DFT results

Calculations on DyAs (Fm-3m) with r2SCAN+rVV10 yield a mass per unit volume of 8.16 g/cm³, an energy above the convex hull of competing phases of -297 meV/atom and a D(E_F) of 0.09 per eV per atom.

With r²SCAN, we obtain for Sc3CdO (Pm-3m, cubic) a mass per unit volume of 5.044 g/cm³, an avg. NN distance r_NN of 2.396 Å, a length of lattice vector a of 4.426 Å and an O-site bond length averaged over the 6 nearest neighbours of 2.213 Å.

With r²SCAN, we obtain for Hf(CN2)2 (Pbcn) a mass per unit volume of 3.80 g/cm³, an energy above the convex hull of competing phases of 24 meV/atom and a cohesive energy of 6.46 eV per atom.

Calculations on Ga2Nb5C4 (P6_3/mmc, hexagonal) with PBEsol yield a mass per unit volume of 7.53 g/cm³, an energy above the convex hull of competing phases of 12 meV/atom and a D(E_F) of 0.45 per eV per atom.

Calculations on Ga2NiRhBa (I-4m2, tetragonal) with r²SCAN yield a mass per unit volume of 7.035 g/cm³, an avg. NN distance r_NN of 2.617 Å, a length of lattice vector a of 4.186 Å, a c lattice constant of 11.81 Å and a Ba-site bond length averaged over the 16 nearest neighbours of 3.530 Å.

With r²SCAN, we obtain for SrCa11 (P6/mmm) a mass per unit volume of 1.64 g/cm³.

With r2SCAN+U, we obtain for Mo5AlO9 (P-3, trigonal) a mass per unit volume of 6.32 g/cm³ and an energy above the convex hull of competing phases of 29 meV/atom.

Calculations on SnSc2 (Pnma, orthorhombic) with r²SCAN yield a mass per unit volume of 5.02 g/cm³, an energy above the convex hull of competing phases of 43 meV/atom, a cohesive energy of 4.38 eV per atom and a D(E_F) of 0.70 per eV per atom.

Calculations on C26H26I2N2S3 (P-1) with rVV10 yield a mass per unit volume of 1.860 g/cm³, an avg. NN distance r_NN of 1.219 Å, a length of lattice vector a of 8.614 Å, a b-axis lattice constant of 12.99 Å, a c lattice constant of 13.23 Å and a mean first-shell distance at the I site of 2.098 Å.

With r2SCAN+rVV10, we obtain for amorphous Hf46Al35Zr19 oxide (remark: a learned potential made the glass) a mass density ρ_m of 6.916 g/cm³, an elastic modulus of 144.557 GPa, an average coordination number of the cations of 5.822, an average bond length d_avg of 2.031 Å and a formation energy of -3.550 eV per atom.

With r2SCAN+rVV10, we obtain for melt-quenched amorphous Ti-Bi-O (cation ratio Ti:Bi = 54:46) (remark: a learned potential made the glass) a dens. of 6.44 g/cm³.

With r²SCAN, we obtain for chromium nitride (P6_3/mmc, hexagonal) a mass per unit volume of 6.20 g/cm³, an energy above the convex hull of competing phases of 22 meV/atom and a cohesive energy of 4.98 eV per atom. As measured, CrN (cubic, Fm-3m) has a density of 6.14 g/cm³ (theoretical). As measured, CrN (rock-salt, Fm-3m) has a cohesive energy of 5.15 eV per atom.

Calculations on Rh2LaSb2 (P4/nmm, tetragonal) with r²SCAN yield a mass per unit volume of 8.96 g/cm³.

Calculations on BaHfGe3O9 (P-6c2) with r²SCAN yield a mass per unit volume of 5.16 g/cm³, an energy above the convex hull of competing phases of 9 meV/atom and a cohesive energy of 5.74 eV per atom.

With r2SCAN+rVV10, we obtain for melt-quenched amorphous (Hf0.55Si0.37Zr0.08)O2 (remark: a learned potential made the glass) a mass density ρ_m of 6.205 g/cm³, an elastic modulus of 99.276 GPa, an average coordination number of the cations of 5.285, an average bond length d_avg of 1.964 Å and a formation energy of -3.401 eV per atom.

With r²SCAN, we obtain for RhNi2Sc6 (Immm, orthorhombic) a mass per unit volume of 4.80 g/cm³, an energy above the convex hull of competing phases of 10 meV/atom, a cohesive energy of 4.77 eV per atom and a D(E_F) of 0.84 per eV per atom.